1. calcium palladium germanide (Ca₂Pd₃Ge) (space group R3̄m, no. 166): r2SCAN+rVV10 density 7.09 g/cm³, energy above competing phases -24 meV/atom, cohesive energy 4.44 eV/atom, states at Fermi level 0.26 per eV per atom
2. lanthanum gold oxide (LaAu₂O₄) (space group C2/c, no. 15): r2SCAN mean phonon frequency (La) 127 cm-1, mean phonon frequency (Au) 132 cm-1, mean phonon frequency (O) 394 cm-1
3. amorphous Sn78Zn17Hf5 oxide: r2SCAN (remark: a learned potential made the glass) static dielectric constant 15.614
4. chalcopyrite CdGeP₂: AMSET without the carriers' screening of phonons (r2SCAN's bands fitted to HSE06's, with spin-orbit coupling) share of polar phonons in the pure crystal's scattering of holes at 900 K 91 %, ratio of the best axis's peak power factor with holes at 900 K by AMSET to the worst axis's at that doping 1.0, peak power factor with holes at 900 K by AMSET along the best axis 40.6 μW/(cm K²), conductivity with 10¹⁹ holes per cm³ at 900 K by AMSET 51 S/cm, mobility with 10¹⁹ holes per cm³ at 900 K by AMSET 32 cm²/(V s)
5. CuIn2S4 (space group I-4): PBEsol density 4.472 g/cm³, mean distance to the nearest neighbour 2.325 Å, lattice constant a 5.328 Å, lattice constant c 11.03 Å, mean distance from the Cu site to its 4 nearest neighbours 2.266 Å
6. Ca2Mg(BO3)2 (space group C2/m): r2SCAN shifted to the HSE06 gap refractive index at long wavelengths 1.71, electronic permittivity 2.93, refractive index at 589 nm 1.73, birefringence at long wavelengths 0.076, birefringence at 589 nm 0.079, Abbe number 66
7. Al₂(PO₄)(OH)₃ (space group C2/m, no. 12): HSE06 computed band gap 7.40 eV
8. Li5SbO5 (space group C2/m): r2SCAN energy of formation -2.01 eV/atom
9. Al₂SiTe (space group I4̄2d, no. 122): revTPSS hole mass (harmonic mean over directions) 0.266 m_e
10. Au₃SbS₃ (space group R3c, no. 161): r2SCAN (remark: signs depend on the cell's orientation) piezoelectric stress coefficient (e15) -0.29 C/m², piezoelectric stress coefficient (e22) -0.05 C/m², piezoelectric stress coefficient (e31) -0.51 C/m², piezoelectric stress coefficient (e33) -0.79 C/m²
11. Fe₂NbV₃(PO₄)₆ (space group P1, no. 1): r2SCAN+U effective density of valence states at 300 K 8.8e+20 per cm³, distance to the next valence band of its spin 0.07 eV, distance to the valence top of the other spin 0.04 eV
12. CaScMg₂Au₄ intermetallic (space group R3̄m, no. 166): r2SCAN field gradient Vzz (Ca) 0.00 ×10²¹ V/m², field gradient Vzz (Sc) -0.24 ×10²¹ V/m², field gradient's asymmetry (Sc) 0.00, quadrupole coupling size (Sc) 1.28 MHz, highest NQR line (Sc) 0.273 MHz, field gradient Vzz (Mg) 0.34 ×10²¹ V/m²
13. tetragonal ZrS (001)/cubic Dy₂O₃ (110) interface: r2SCAN+rVV10 shortest distance across 2.09 Å, interface dipole 1.43 eV
14. BSi₂Sb (space group I4̄2d, no. 122): PET-OMAD-S (machine-learned potential) lowest optical phonon at the zone centre (negative if imaginary) 112.6 cm⁻¹
15. Li₉SrCd₃ intermetallic (space group C2/m, no. 12): r2SCAN electrons per atom (filled shells, Cd 4d) 10, band centre from the Fermi level (filled shells, Cd 4d) -8.94 eV
16. V₂ZnAl intermetallic (space group P4/mmm, no. 123): r2SCAN states at the Fermi level 0.33 per eV per atom